First-principles data

compound  space group  system  functional  result
BaTi6O13  P-1  -  r2SCAN  relative change in cell parameter a (%) for a relative volume change of 1% 0.37; Δb/b (%) per 1% ΔV/V 0.33; relative change in cell parameter c (%) for a relative volume change of 1% 0.37
ordered Mo0.5W0.5O3  P4mm  (001) biaxial strain, ε = -3%  r2SCAN  strain-induced change in total energy 31.00 meV/atom; mean in-plane stress (negative in compression) -10.89 GPa